Formula	Symmetry	Theory	Result
MgPtCl4	Cmmm	r²SCAN	unit-cell volume (12 atoms) 318.5 Å³
WReGa	P4/nmm	vdW-DF-cx	cell volume (Z = 2) 88.98 Å³; volume per atom 14.83 Å³
Ti2Mo	I4/mmm	HSE	unit cell volume (Z = 2) 98.91 Å³
InGa5P3As3	Cm	PET-OMAD-S (machine-learned potential)	conventional cell volume (Z = 2) 533.9 Å³
MnFe3	P4/mmm	PET-OMat-S (machine-learned potential)	unit cell volume (4 atoms) 44.93 Å³; volume per atom 11.23 Å³
CsDyZnSe3	Cmcm	r2SCAN+rVV10	conventional cell volume (Z = 4) 707.3 Å³
Ag2Cu3InSn2	Pm	GGA-PBE	unit-cell volume 149.2 Å³; number of formula units Z 1
ZnSnO2	P4mm	rev-vdW-DF2	unit cell volume (Z = 4) 258.8 Å³
Sr2HfZr2O8	C2/m	HSE	conventional cell volume (26 atoms) 397.2 Å³
PbVO3	P4mm	GGA-PBE	unit cell volume (5 atoms) 72.45 Å³
MgBePH	P3m1	HSEsol	volume of the unit cell (Z = 1) 47.09 Å³
MoIr	P4/mmm	PET-OMat-S (machine-learned potential)	unit-cell volume (2 atoms) 29.94 Å³